Computed values

Calculations on NbFeIrNi (space group Pmmm, no. 47) (spin spiral, turn angle 120°) with PBEsol yield a net magnetic moment of 0.0 μB/atom.
Calculations on rhodarsenide (Rh2As) with PBEsol yield a net magnetic moment of 0.0 μB/atom.